First-principles data

| formula | space group | functional | result |
|---|---|---|---|
| Na5TiNb3O12 | P3 | HSE06 | calculated minimum vertical gap between the valence and conduction bands 4.15 eV |
| YCuTe2 | R-3m | r2SCAN | calculated minimum vertical gap between the valence and conduction bands 1.33 eV |
| monoclinic Cr2BPS6 | P2_1/m | PBE | calculated minimum vertical gap between the valence and conduction bands 1.60 eV |
| CsSrSF | P4/nmm | r2SCAN | calculated minimum vertical gap between the valence and conduction bands 2.97 eV |
| orthorhombic Na2SeO4 | Fddd | r2SCAN | calculated minimum vertical gap between the valence and conduction bands 4.44 eV |
| tetragonal PtBe2S3 | P4_2/mmc | HSEsol | calculated minimum vertical gap between the valence and conduction bands 2.62 eV; volumetric mass density 5.54 g/cc; formation energy with respect to competing phases 24 meV/atom |
| KMn4AsSe3 | Amm2 | r²SCAN+rVV10 | calculated minimum vertical gap between the valence and conduction bands 1.28 eV |
| monoclinic OsPS | P2_1/c | r2SCAN | calculated minimum vertical gap between the valence and conduction bands 1.44 eV |